According to r2SCAN+U, MnCoCuO₄ in P4₁22 has an on-site magnetic moment m_Cu of -0.28 μB, an on-site magnetic moment m_Co of 0.08 μB and an on-site magnetic moment m_Mn of 3.01 μB. At the r2SCAN level, epsilon-vanadyl phosphate in Cc (remark: signs depend on the cell's orientation) shows a piezoelectric coefficient d11 of 3.8 pC/N, a piezoelectric coefficient d12 of -3.5 pC/N, a piezoelectric coefficient d13 of 4.4 pC/N, a piezoelectric coefficient d15 of 11.8 pC/N, a piezoelectric coefficient d24 of 1.7 pC/N and a piezoelectric coefficient d26 of 0.3 pC/N. At the r2SCAN level, lutetium tungstate in Pm shows a rigidity modulus of 10 GPa and a tensile modulus of 25 GPa. At the r2SCAN+rVV10 with HSE06 band edges level, the LaInO₃(100) [Pnma]/Cu₂O(110) [Pn-3m] heterointerface, lattice match 2 shows a valence band step from Cu₂O to LaInO₃ of -2.06 eV and a conduction band step from Cu₂O to LaInO₃ of 0.338 eV.